We ran r2SCAN on the La-Ir-Sn compound LaIrSn in Pnma, #62 and found that its La-5d N(E_F) per eV per La atom is 0.55, its La-4f N(E_F) per eV per La atom is 0.074, its Ir-5d N(E_F) per eV per Ir atom is 0.33, its Sn-5s N(E_F) per eV per Sn atom is 0.040 and its Sn-5p N(E_F) per eV per Sn atom is 0.41.
When the strontium cobalt germanide SrCoGe3 in I4mm, #107 is calculated with r2SCAN, the Sr-4d N(E_F) per eV per Sr atom is 0.19, the Co-3d N(E_F) per eV per Co atom is 0.81, the Ge-4s N(E_F) per eV per Ge atom is 0.042 and the Ge-4p N(E_F) per eV per Ge atom is 0.23.
We ran r2SCAN on the calcium copper silicide CaCu2Si in Cmcm, #63 and found that its Ca-3d N(E_F) per eV per Ca atom is 0.58, its Cu-3d N(E_F) per eV per Cu atom is 0.094 and its Si-3p N(E_F) per eV per Si atom is 0.39.
When the Ti-V-Mn compound Ti5VMn6 in Immm, #71 is calculated with r2SCAN, the Ti-3d N(E_F) per eV per Ti atom is 0.68, the V-3d N(E_F) per eV per V atom is 0.36 and the Mn-3d N(E_F) per eV per Mn atom is 0.79.
When the Nb-W-Mo compound NbWMo4 in C2/m, #12 is calculated with r2SCAN, the Nb-4d N(E_F) per eV per Nb atom is 0.41, the W-5d N(E_F) per eV per W atom is 0.39 and the Mo-4d N(E_F) per eV per Mo atom is 0.40.
We ran r2SCAN on the molybdenum nickel antimonide MoNi6Sb in Pmm2, #25 and found that its Mo-4d N(E_F) per eV per Mo atom is 1.31, its Ni-3d N(E_F) per eV per Ni atom is 0.62, its Sb-5s N(E_F) per eV per Sb atom is 0.050 and its Sb-5p N(E_F) per eV per Sb atom is 0.20.
We ran r2SCAN on the V-Zn-Ga compound V4ZnGa3 in Pmna, #53 and found that its V-3d N(E_F) per eV per V atom is 0.84, its Zn-3d N(E_F) per eV per Zn atom is 0.018, its Ga-4s N(E_F) per eV per Ga atom is 0.013 and its Ga-4p N(E_F) per eV per Ga atom is 0.13.
When the lanthanum silver telluride La6AgTe5 in C2/m, #12 is calculated with r2SCAN+rVV10, the Ag-4d N(E_F) per eV per Ag atom is 0.037, the La-5d N(E_F) per eV per La atom is 0.82, the La-4f N(E_F) per eV per La atom is 0.14, the Te-5s N(E_F) per eV per Te atom is 0.006 and the Te-5p N(E_F) per eV per Te atom is 0.078.
When the Hf-Ru-Ir compound Hf4RuIr3 in I4/mmm, #139 is calculated with r2SCAN, the Hf-5d N(E_F) per eV per Hf atom is 0.42, the Ru-4d N(E_F) per eV per Ru atom is 0.47 and the Ir-5d N(E_F) per eV per Ir atom is 0.38.
When Sc3Pd5Zn in P63/mcm is calculated with r2SCAN, the Sc-3d N(E_F) per eV per Sc atom is 0.64, the Pd-4d N(E_F) per eV per Pd atom is 0.15 and the Zn-3d N(E_F) per eV per Zn atom is 0.013.
When InBi in P63/m is calculated with r2SCAN+rVV10, the In-5s N(E_F) per eV per In atom is 0.13, the In-5p N(E_F) per eV per In atom is 0.34, the Bi-6s N(E_F) per eV per Bi atom is 0.045 and the Bi-6p N(E_F) per eV per Bi atom is 0.51.
We ran r2SCAN on the Dy-Cu-In compound Dy2Cu2In in P4/mbm, #127 and found that its Dy-5d N(E_F) per eV per Dy atom is 1.12, its Cu-3d N(E_F) per eV per Cu atom is 0.095, its In-5s N(E_F) per eV per In atom is 0.023 and its In-5p N(E_F) per eV per In atom is 0.54.
When the rubidium sodium manganese bromide Rb3NaMn2Br9 in P-3m1, #164 is calculated with r2SCAN+U+rVV10, the Mn-3d N(E_F) per eV per Mn atom is 0.24 and the Br-4p N(E_F) per eV per Br atom is 0.16.
When the Y-Mg compound Y13Mg2 in P-1, #2 is calculated with r2SCAN, the Y-4d N(E_F) per eV per Y atom is 0.78.
We ran r2SCAN on Ni6SiB2 in Immm, #71 and found that its Ni-3d N(E_F) per eV per Ni atom is 0.59, its Si-3p N(E_F) per eV per Si atom is 0.32 and its B-2p N(E_F) per eV per B atom is 0.28.
We ran r2SCAN on the Ca-Y-Cu-Ga compound CaYCuGa in F-43m, #216 and found that its Ca-3d N(E_F) per eV per Ca atom is 0.38, its Y-4d N(E_F) per eV per Y atom is 0.76, its Cu-3d N(E_F) per eV per Cu atom is 0.15, its Ga-4s N(E_F) per eV per Ga atom is 0.023 and its Ga-4p N(E_F) per eV per Ga atom is 0.84.